Calculated properties

[r2SCAN+rVV10] Sn5Se4S [I4/mmm]: dNN(Sn–S) = 2.89 Å, dNN(Sn–Se) = 2.95 Å